Calculated properties

Hf2O3 (space group C2/m)
functional: GGA-PBEsol
volume of the conventional unit cell (20 atoms): 252.4 Å³
volume per atom: 12.62 Å³

rhombohedral KAg (space group R-3m, no. 166)
functional: r2SCAN+rVV10
unit cell volume (hexagonal axes, Z = 6): 488.3 Å³

AlB2-type MnB2
functional: rVV10
unit-cell volume: 23.01 Å³
number of atoms in the cell: 3

monoclinic CuCdAuSiSe2S2 (space group P21, no. 4)
functional: r²SCAN
unit cell volume (16 atoms): 359.4 Å³

HfIrSi2 (space group Pmma)
functional: GGA-PBE
unit cell volume: 128.5 Å³
number of atoms in the cell: 8

trigonal Dy2MnFe4Ge8 (space group P-3m1, no. 164)
functional: GGA-PBE
volume of the conventional unit cell (Z = 1): 237.3 Å³

tetragonal SrCuO2
functional: SOGGA
cell volume V (Z = 1): 51.66 Å³

tetragonal Mg5ZnGa4 (space group P4/mmm, no. 123)
functional: r²SCAN
unit cell volume: 183.8 Å³
number of formula units Z: 1

rhombohedral TlInSe2 (space group R-3m, no. 166)
functional: r2SCAN+rVV10
unit-cell volume (hexagonal axes, 12 atoms): 320.2 Å³

orthorhombic CaGeSi (space group Imma, no. 74)
functional: r²SCAN
unit-cell volume (12 atoms): 236.7 Å³

tetragonal SrPdCuSi2 (space group I-4m2, no. 119)
functional: r²SCAN
cell volume V (Z = 2): 179.1 Å³

orthorhombic RuIr (space group Pmma, no. 51)
functional: r2SCAN+rVV10
cell volume V (4 atoms): 55.36 Å³
volume per atom: 13.84 Å³